Simulation summary

## ferrous oxide (FeO) (Fm-3m)
RPBE results
remark: in its own antiferromagnetic order
total spin moment: 0.00 μB per formula unit

## Ag3 Ni4 Sn11 (Amm2)
DFT (PBE) results
net moment per formula unit: 0.00 μB